Simulation summary

Sr2AlSbS5 in Cmc21, no. 36 / r2SCAN (remark: signs depend on the cell's orientation) / nonlinear optical coefficient d32: 5.88 pm/V / nonlinear optical coefficient d31: 5.00 pm/V / nonlinear optical coefficient d33: 2.05 pm/V